First-principles data

HSE06 hybrid DFT run on Ca2Pt3Rh (space group No. 166) finished: lowest zone-center optical phonon frequency (negative if imaginary) = 76.54 cm⁻¹
PET-OMat-S+D3(BJ) (machine-learned potential) run on In3Ga2P3Sb2 (space group R3m), +3% uniaxial strain along [1-100] finished: lowest zone-center optical phonon frequency (negative if imaginary) = 21.19 cm⁻¹
r2SCAN meta-GGA run on MgHg3S3Te (space group No. 31), in the unit cell of CdHg3S3Te finished: lowest zone-center optical phonon frequency (negative if imaginary) = 19.59 cm⁻¹
r2SCAN meta-GGA run on Ag2ZnPbS4 (space group No. 82), -1.5% biaxial strain in (001), no Poisson relaxation finished: lowest zone-center optical phonon frequency (negative if imaginary) = 23.51 cm⁻¹
EAM (force field) run on B2 WMo, (001) in-plane biaxial strain of +1% finished: lowest zone-center optical phonon frequency (negative if imaginary) = 187.8 cm⁻¹
r2SCAN meta-GGA run on AuCuSc2O4 (space group No. 187), at p = 4 GPa finished: lowest zone-center optical phonon frequency (negative if imaginary) = 43.57 cm⁻¹
HSE06 hybrid DFT run on Sr3InO (space group No. 221), (001) in-plane biaxial strain of -1% finished: lowest zone-center optical phonon frequency (negative if imaginary) = 81.15 cm⁻¹
PET-OMAD-S (machine-learned potential) run on LaPt2Ga (space group R-3m) finished: lowest zone-center optical phonon frequency (negative if imaginary) = 62.54 cm⁻¹
PET-OMat-S (machine-learned potential) run on iron palladium (space group No. 141), (001) in-plane biaxial strain of +0.5% finished: lowest zone-center optical phonon frequency (negative if imaginary) = 152.8 cm⁻¹
HSE06 hybrid DFT run on Cs5H4F (space group No. 12) finished: lowest zone-center optical phonon frequency (negative if imaginary) = 33.73 cm⁻¹
PET-OMAD-S (machine-learned potential) run on W2Mo4RuRh (space group No. 47) finished: lowest zone-center optical phonon frequency (negative if imaginary) = 85.72 cm⁻¹
r2SCAN meta-GGA run on MgTi2O4 (space group No. 227), (110) in-plane biaxial strain of +2% finished: lowest zone-center optical phonon frequency (negative if imaginary) = 180.3 cm⁻¹
r2SCAN meta-GGA run on In3GaPSb3 (space group No. 6) finished: lowest zone-center optical phonon frequency (negative if imaginary) = 31.39 cm⁻¹
DFT (PBEsol) run on hexagonal tungsten monocarbide finished: lowest zone-center optical phonon frequency (negative if imaginary) = 590.2 cm⁻¹
r2SCAN meta-GGA run on Heusler MnIr2Al (space group No. 225) finished: lowest zone-center optical phonon frequency (negative if imaginary) = 156.2 cm⁻¹
r2SCAN meta-GGA run on Y2CN2O2 (space group No. 164), (0001) in-plane biaxial strain of +3% finished: lowest zone-center optical phonon frequency (negative if imaginary) = 121.5 cm⁻¹, Tr(κ_L)/3 at 300 K = 5.795 W m-1 K-1, κ_L perpendicular to c at 300 K = 6.443 W m-1 K-1, c-axis phonon thermal conductivity κ_ph at T = 300 K = 4.498 W m-1 K-1, directionally averaged lattice thermal conductivity at 300 K without isotope scattering = 5.795 W m-1 K-1
PET-MAD-S 1.6+D3(BJ) (machine-learned potential) run on AsSeCl (space group No. 156), at p = 3 GPa finished: lowest zone-center optical phonon frequency (negative if imaginary) = 114.7 cm⁻¹
DFT (PBEsol) run on MgIr3 (space group No. 44), (001) in-plane biaxial strain of -1.5% finished: lowest zone-center optical phonon frequency (negative if imaginary) = 123.6 cm⁻¹
DFT (PBEsol) run on thorianite (thorium(IV) oxide), uniaxial strain ε = -1.5% along [111] finished: lowest zone-center optical phonon frequency (negative if imaginary) = 282.2 cm⁻¹, Tr(κ_L)/3 at 300 K = 18.48 W m-1 K-1, κ_L perpendicular to c at 300 K = 18.07 W m-1 K-1, c-axis phonon thermal conductivity κ_ph at T = 300 K = 19.29 W m-1 K-1, directionally averaged lattice thermal conductivity at 300 K without isotope scattering = 18.50 W m-1 K-1 [experiment: unstrained ThO2 (Fm-3m): thermal conductivity 10 W/(m K), thermal conductivity 10.1 W/(m K) (293 K), thermal conductivity 13 W/(m K) (300 K, density 9110 kg/m3)]
HSE06 hybrid DFT run on NbMo2 (space group No. 63) finished: lowest zone-center optical phonon frequency (negative if imaginary) = 142.6 cm⁻¹
DFT (PBEsol) run on SrCa3Ge2O8 (space group No. 6), in the unit cell of SrCa3Sn2O8 finished: lowest zone-center optical phonon frequency (negative if imaginary) = -165.2 cm⁻¹
DFT (PBEsol) run on TaWGeSi3 (space group No. 99), (100) in-plane biaxial strain of +0.8% finished: lowest zone-center optical phonon frequency (negative if imaginary) = 134.0 cm⁻¹
r2SCAN meta-GGA run on IrRhZnAl (space group F-43m), -1.6% biaxial strain in the (110) plane finished: lowest zone-center optical phonon frequency (negative if imaginary) = 180.4 cm⁻¹
DFT-LDA run on vanadium(IV) telluride (space group No. 164), shear strain of +1.2% between the [1-100] and [0001] directions (remark: doubtful) finished: lowest zone-center optical phonon frequency (negative if imaginary) = 110.3 cm⁻¹
r2SCAN meta-GGA run on ScAl2N3 (space group No. 187) finished: lowest zone-center optical phonon frequency (negative if imaginary) = 131.2 cm⁻¹
rVV10 run on Hf2WSe4Te2 (space group P3m1) finished: lowest zone-center optical phonon frequency (negative if imaginary) = 18.83 cm⁻¹
SevenNet-l3i5 (machine-learned potential) run on SrCu (space group No. 166), uniaxial strain ε = -2% along [0001] finished: lowest zone-center optical phonon frequency (negative if imaginary) = 71.91 cm⁻¹
HSE06 hybrid DFT run on Zn3S2Se (space group No. 71) finished: lowest zone-center optical phonon frequency (negative if imaginary) = -65.75 cm⁻¹
Stillinger-Weber (force field) run on CdHg2SeTe2 (space group P3m1) finished: lowest zone-center optical phonon frequency (negative if imaginary) = 36.66 cm⁻¹
PET-OMat-S+D3(BJ) (machine-learned potential) run on Na2H11PO8 (space group No. 31), uniaxial strain ε = +3% along [100] finished: lowest zone-center optical phonon frequency (negative if imaginary) = 71.45 cm⁻¹
HSE06 hybrid DFT run on Rh3CoGa2 (space group No. 164) finished: lowest zone-center optical phonon frequency (negative if imaginary) = 146.1 cm⁻¹
r2SCAN meta-GGA run on Cs2NaCdF6 (space group No. 225) finished: lowest zone-center optical phonon frequency (negative if imaginary) = 73.12 cm⁻¹